DFT results

LaCoBN [No. 129]; r²SCAN (remark: doubtful: two programs disagree under PBEsol); lattice constant c 7.366 Å
Co4Rh5Zn [P4/mmm], -1% uniaxial strain along [100]; GGA-PBEsol; lattice constant c 17.82 Å; density 11.08 g/cm³; mean distance to the nearest neighbour 2.541 Å; shortest distance from Co to its first shell of neighbours 2.518 Å; longest distance from Co to its first shell of neighbours 2.632 Å; mean transverse strain 0.254 %
CsCuF6 [R-3]; HSE; lattice constant c 7.970 Å; density 3.595 g/cm³; mean distance to the nearest neighbour 1.932 Å
ordered CuS0.5Te0.5 [No. 115], under biaxial strain of +0.8% in the (100) plane; r²SCAN; lattice constant c 5.732 Å; density 5.727 g/cm³; mean distance to the nearest neighbour 2.313 Å; shortest distance from S to its first shell of neighbours 2.233 Å; longest distance from S to its first shell of neighbours 2.233 Å; strain normal to the (100) plane -0.915 %